DFT results

r²SCAN+rVV10 predicts that GeH4 in C2/c (remark: doubtful: two programs disagree under rev-vdW-DF2) has a conventional cell volume of 238.8 Å³ and a number of atoms in the cell of 20.

PET-MAD-S 1.6+D3(BJ) (machine-learned potential) predicts that CuBiSbCl in #156 has a conventional cell volume (4 atoms) of 116.9 Å³.

GGA-PBEsol predicts that Au₄CuSi in #123 has a conventional cell volume of 103.5 Å³, a number of atoms in the cell of 6 and a volume per atom of 17.26 Å³.

OFR2 gives Ti₂NbPd in #225 a conventional cell volume (Z = 4) of 251.8 Å³.